non-crystalline Te0.73Ge0.14Se0.13
functional: r2SCAN with HSE06's shift
remark: a learned potential made the glass; this method failed a lab check: Tauc gap, between like materials
calculated Tauc band gap: 0.696 eV

non-crystalline Hf0.64Al0.25Y0.11O1.82
functional: r2SCAN with HSE06's shift
remark: a learned potential made the glass
calculated Tauc band gap: 5.586 eV
refractive index at a wavelength of 633 nm: 1.995

amorphous Zr76Al18Si6 oxide
functional: r2SCAN with HSE06's shift
remark: a learned potential made the glass
calculated Tauc band gap: 5.180 eV
refractive index at a wavelength of 633 nm: 2.085

non-crystalline Se0.39Te0.33Ge0.28
functional: r2SCAN with HSE06's shift
remark: a learned potential made the glass; this method failed a lab check: Tauc gap, between like materials
calculated Tauc band gap: 0.942 eV

non-crystalline Ta0.54Zn0.3Si0.16O1.97
functional: r2SCAN with HSE06's shift
remark: a learned potential made the glass
calculated Tauc band gap: 4.764 eV
refractive index at a wavelength of 633 nm: 1.975

amorphous Al53Ca29Si18 oxide
functional: r2SCAN with HSE06's shift
remark: a learned potential made the glass
calculated Tauc band gap: 5.882 eV
refractive index at a wavelength of 633 nm: 1.648

non-crystalline Hf0.61Al0.24Ti0.1La0.05O1.86
functional: r2SCAN with HSE06's shift
remark: a learned potential made the glass
calculated Tauc band gap: 4.491 eV
refractive index at a wavelength of 633 nm: 2.026

non-crystalline Te0.55Se0.27Si0.11Sb0.07
functional: r2SCAN with HSE06's shift
remark: a learned potential made the glass; this method failed a lab check: Tauc gap, between like materials
calculated Tauc band gap: 0.793 eV

non-crystalline Ti0.56Nb0.44O2.22
functional: r2SCAN with HSE06's shift
remark: a learned potential made the glass
calculated Tauc band gap: 4.11 eV
refractive index at a wavelength of 633 nm: 2.304

amorphous Si72Mg28 oxynitride with 41% N
functional: r2SCAN with HSE06's shift
remark: a learned potential made the glass
calculated Tauc band gap: 5.340 eV
refractive index at a wavelength of 633 nm: 1.750

non-crystalline Te0.65Ge0.21S0.14
functional: r2SCAN with HSE06's shift
remark: a learned potential made the glass; this method failed a lab check: Tauc gap, between like materials
calculated Tauc band gap: 0.774 eV

amorphous Hf92Zr8 oxide
functional: r2SCAN with HSE06's shift
remark: a learned potential made the glass
calculated Tauc band gap: 5.377 eV
refractive index at a wavelength of 633 nm: 2.109

non-crystalline Se0.82As0.18
functional: r2SCAN with HSE06's shift
remark: a learned potential made the glass; this method failed a lab check: Tauc gap, between like materials
calculated Tauc band gap: 1.510 eV